WTiTa2O8 in Cm by PET-OMat-S (machine-learned potential) => unit-cell volume 326.6 Å³, number of atoms in the cell 24
TlWF6 in P-1 by r2SCAN+U => unit-cell volume 128.9 Å³, number of atoms in the cell 8